DFT results

crystal, space group, case, method, result
MnSi(BO3)2, R-3, at 300 K, r2SCAN+U, frequency at 50% cumulative lattice thermal conductivity for 100 nm grains 149 cm-1; frequency at 90% cumulative lattice thermal conductivity for 100 nm grains 419 cm-1
natroxalate (Na2C2O4), -, temp. 300 K, DFT-r2SCAN, frequency at 90% cumulative lattice thermal conductivity for 100 nm grains 157 cm-1
ZnCdSe2, Cm, temp. 300 K, r2SCAN+rVV10, frequency at 50% cumulative lattice thermal conductivity for 100 nm grains 43 cm-1; frequency at 90% cumulative lattice thermal conductivity for 100 nm grains 106 cm-1
BaH2SiP4O14, P-1, temp. 300 K, DFT-r2SCAN, frequency at 50% cumulative lattice thermal conductivity for 100 nm grains 97 cm-1; frequency at 90% cumulative lattice thermal conductivity for 100 nm grains 478 cm-1
CdSe, P63/m, temp. 300 K, r2SCAN+rVV10, frequency at 50% cumulative lattice thermal conductivity for 100 nm grains 27 cm-1; frequency at 90% cumulative lattice thermal conductivity for 100 nm grains 101 cm-1
IrZnBa2O6, Fm-3m, temp. 300 K, DFT-r2SCAN, frequency at 50% cumulative lattice thermal conductivity for 100 nm grains 84 cm-1; frequency at 90% cumulative lattice thermal conductivity for 100 nm grains 202 cm-1
ZrCu2Sr2S5, C2/m, temp. 300 K, DFT-r2SCAN, frequency at 50% cumulative lattice thermal conductivity for 100 nm grains 69 cm-1; frequency at 90% cumulative lattice thermal conductivity for 100 nm grains 151 cm-1
V2AgO6, P-1, temp. 600 K, DFT-r2SCAN, frequency at 50% cumulative lattice thermal conductivity for 100 nm grains 104 cm-1; frequency at 90% cumulative lattice thermal conductivity for 100 nm grains 478 cm-1
SnMnSe4, P2/m, temp. 600 K, r2SCAN+rVV10, frequency at 50% cumulative lattice thermal conductivity for 100 nm grains 57 cm-1; frequency at 90% cumulative lattice thermal conductivity for 100 nm grains 102 cm-1
beta-CdC2O4, -, temp. 300 K, DFT-r2SCAN, frequency at 50% cumulative lattice thermal conductivity for 100 nm grains 61 cm-1; frequency at 90% cumulative lattice thermal conductivity for 100 nm grains 138 cm-1
Cu2HgSiSe4, Pmn21, at 300 K, DFT-r2SCAN, frequency at 50% cumulative lattice thermal conductivity for 100 nm grains 29 cm-1; frequency at 90% cumulative lattice thermal conductivity for 100 nm grains 102 cm-1
BaAs2O6, P-31m, at 600 K, DFT-r2SCAN, frequency at 50% cumulative lattice thermal conductivity for 100 nm grains 118 cm-1; frequency at 90% cumulative lattice thermal conductivity for 100 nm grains 377 cm-1
Li4GeO4, Cmcm, temp. 600 K, DFT-r2SCAN, frequency at 50% cumulative lattice thermal conductivity for 100 nm grains 105 cm-1; frequency at 90% cumulative lattice thermal conductivity for 100 nm grains 300 cm-1
YHfSbO6, P-31c, at 300 K, DFT-r2SCAN, frequency at 50% cumulative lattice thermal conductivity for 100 nm grains 78 cm-1; frequency at 90% cumulative lattice thermal conductivity for 100 nm grains 248 cm-1
Cu2(PO4)F, C2/c, at 300 K, DFT-r2SCAN, frequency at 50% cumulative lattice thermal conductivity for 100 nm grains 117 cm-1; frequency at 90% cumulative lattice thermal conductivity for 100 nm grains 368 cm-1
EuLiO2, Pnma, temp. 300 K, DFT-r2SCAN, frequency at 50% cumulative lattice thermal conductivity for 100 nm grains 69 cm-1; frequency at 90% cumulative lattice thermal conductivity for 100 nm grains 179 cm-1
Ti2O9P2, P-1, temp. 300 K, DFT-r2SCAN, frequency at 50% cumulative lattice thermal conductivity for 100 nm grains 78 cm-1
CuLaSe2, P21/c, temp. 300 K, DFT-r2SCAN, frequency at 50% cumulative lattice thermal conductivity for 100 nm grains 38 cm-1; frequency at 90% cumulative lattice thermal conductivity for 100 nm grains 112 cm-1
SrBaF4, I41/amd, temp. 300 K, DFT-r2SCAN, frequency at 50% cumulative lattice thermal conductivity for 100 nm grains 64 cm-1; frequency at 90% cumulative lattice thermal conductivity for 100 nm grains 204 cm-1
Bi2ZnCaBa, Cmc21, temp. 600 K, r2SCAN+rVV10, frequency at 50% cumulative lattice thermal conductivity for 100 nm grains 39 cm-1; frequency at 90% cumulative lattice thermal conductivity for 100 nm grains 100 cm-1
Sr3GeO5, P4/ncc, temp. 300 K, DFT-r2SCAN, frequency at 50% cumulative lattice thermal conductivity for 100 nm grains 64 cm-1; frequency at 90% cumulative lattice thermal conductivity for 100 nm grains 170 cm-1
Bi2MnRuO8, Cmmm, at 600 K, r2SCAN+U, frequency at 50% cumulative lattice thermal conductivity for 100 nm grains 81 cm-1; frequency at 90% cumulative lattice thermal conductivity for 100 nm grains 235 cm-1
Ba4BiAsO, I4mm, at 300 K, r2SCAN+rVV10, frequency at 50% cumulative lattice thermal conductivity for 100 nm grains 44 cm-1; frequency at 90% cumulative lattice thermal conductivity for 100 nm grains 275 cm-1
AlCaSiN3, P21, temp. 300 K, DFT-r2SCAN, frequency at 50% cumulative lattice thermal conductivity for 100 nm grains 133 cm-1; frequency at 90% cumulative lattice thermal conductivity for 100 nm grains 417 cm-1
NiAl2GeO6, R3, at 300 K, r2SCAN+U, frequency at 50% cumulative lattice thermal conductivity for 100 nm grains 133 cm-1; frequency at 90% cumulative lattice thermal conductivity for 100 nm grains 297 cm-1
double perovskite OsPr2LiO6, -, temp. 300 K, DFT-r2SCAN, frequency at 50% cumulative lattice thermal conductivity for 100 nm grains 60 cm-1; frequency at 90% cumulative lattice thermal conductivity for 100 nm grains 147 cm-1
Janus SnSeS, P3m1, temp. 300 K, r2SCAN+rVV10, frequency at 50% cumulative lattice thermal conductivity for 100 nm grains 64 cm-1; frequency at 90% cumulative lattice thermal conductivity for 100 nm grains 121 cm-1
W2SrO6, C2/m, temp. 300 K, r2SCAN+U, frequency at 50% cumulative lattice thermal conductivity for 100 nm grains 63 cm-1; frequency at 90% cumulative lattice thermal conductivity for 100 nm grains 266 cm-1
Zn2TeSe, Cm, temp. 300 K, r2SCAN+rVV10, frequency at 50% cumulative lattice thermal conductivity for 100 nm grains 53 cm-1; frequency at 90% cumulative lattice thermal conductivity for 100 nm grains 104 cm-1
Ba2OI2, Ibam, at 600 K, r2SCAN+rVV10, frequency at 50% cumulative lattice thermal conductivity for 100 nm grains 35 cm-1; frequency at 90% cumulative lattice thermal conductivity for 100 nm grains 291 cm-1
SmLiP4O12, C2/c, temp. 300 K, DFT-r2SCAN, frequency at 50% cumulative lattice thermal conductivity for 100 nm grains 62 cm-1; frequency at 90% cumulative lattice thermal conductivity for 100 nm grains 288 cm-1
MnPS3, P-31m, temp. 600 K, r2SCAN+rVV10, frequency at 50% cumulative lattice thermal conductivity for 100 nm grains 55 cm-1; frequency at 90% cumulative lattice thermal conductivity for 100 nm grains 109 cm-1